Calculated properties

compound & symmetry & functional & result \\
\hline
LuVN2 & P63/mmc & r2SCAN & conventional cell volume (Z = 2) 85.04 Å³ \\
Sr$_2$GeS$_4$ & P2$_1$/m, No. 11 & SevenNet-l3i5 (machine-learned potential) & volume of the conventional unit cell 363.3 Å³; number of formula units Z 2; volume per atom 25.95 Å³ \\
K$_2$SrLa$_3$Ca$_6$ & I4mm, No. 107 & SOGGA & unit-cell volume 1060 Å³; number of atoms in the cell 24; volume per atom 44.18 Å³ \\
AlRhPdZn & Imm2, No. 44 & r2SCAN & cell volume 108.6 Å³; number of atoms in the cell 8 \\
monoclinic ZnWO$_4$ & - & PBE & unit-cell volume (Z = 2) 137.2 Å³; volume per atom 11.44 Å³ \\
SrI$_2$ & C2/m, No. 12 & r²SCAN+rVV10 & unit cell volume (Z = 8) 1250 Å³ \\
Ba2CdGa2O6 & C2/m & r2SCAN & cell volume V 354.9 Å³; number of atoms in the cell 22 \\
MgGa$_2$SiAs$_4$ & I$\bar{4}$2m, No. 121 & HSE06 & cell volume (16 atoms) 371.0 Å³ \\
Sr$_2$ZnTl$_2$Sn & P3m1, No. 156 & r2SCAN & volume of the unit cell (Z = 1) 174.3 Å³ \\
Sr$_3$YSi$_8$ & R32, No. 155 & PBE & unit cell volume (hexagonal axes) 819.9 Å³; number of formula units Z 3 \\
Hf2Ti2C3N & R3m & PBEsol & unit cell volume (hexagonal axes) 262.9 Å³; number of atoms in the cell 24 \\
wurtzite SiC & - & revPBE & unit-cell volume 42.79 Å³; number of formula units Z 2; volume per atom 10.70 Å³ \\
ReNF$_5$ & P$\bar{1}$, No. 2 & r²SCAN+rVV10 & conventional cell volume 188.6 Å³; number of formula units Z 2 \\
B1 ZrN & - & PBEsol & volume of the conventional unit cell 94.91 Å³; number of formula units Z 4 \\
Cu$_2$TlTe$_2$ & I4/mmm, No. 139 & PBE & unit cell volume 254.9 Å³; number of atoms in the cell 10 \\
NbNi$_2$Si & Fm$\bar{3}$m, No. 225 & r2SCAN & conventional cell volume 201.2 Å³; number of atoms in the cell 16 \\